When TiIrGe (P6$_{3}$/mmc) is calculated with PBE, the unit-cell volume is 90.60 Å³ and the number of atoms in the cell is 6.

When K2TlInBr6 (R3) is calculated with r²SCAN+rVV10, the cell volume (hexagonal axes, Z = 3) is 1070 Å³.

We ran PBE on B2 CsBr and found that its volume of the conventional unit cell (Z = 1) is 84.47 Å³.

When Pt$_{3}$Si (Pm-3m) is calculated with OFR2, the unit cell volume is 58.01 Å³, the number of formula units Z is 1 and the volume per atom is 14.50 Å³.

We ran r2SCAN on KFeHfTe4 (Cm) and found that its unit cell volume is 476.6 Å³ and its number of formula units Z is 2.

When ZnPd$_{5}$Al$_{4}$ (P4/mmm) is calculated with r²SCAN+rVV10, the unit cell volume (10 atoms) is 140.3 Å³.

When LiTlF$_{4}$ (P3) is calculated with r2SCAN, the unit-cell volume is 197.3 Å³, the number of atoms in the cell is 18 and the volume per atom is 10.96 Å³.

When In$_{2}$GaP$_{2}$As (I-4m2) is calculated with PBE+D3, the cell volume (Z = 2) is 301.6 Å³.

When SrAu3Al4 (P4/mmm) is calculated with r2SCAN, the unit-cell volume (Z = 1) is 160.8 Å³.

When CrMn$_{6}$SbO$_{12}$ (C2/m) is calculated with PBE+U, the cell volume V is 434.0 Å³, the number of atoms in the cell is 40 and the volume per atom is 10.85 Å³.

When MgCd$_{3}$Zn$_{2}$Se$_{6}$ (P3m1) is calculated with PET-OMat-S (machine-learned potential), the unit-cell volume (Z = 1) is 327.6 Å³ and the volume per atom is 27.30 Å³.

We ran PBEsol on sphalerite (ZnS) and found that its unit cell volume is 153.3 Å³, its number of atoms in the cell is 8 and its volume per atom is 19.16 Å³.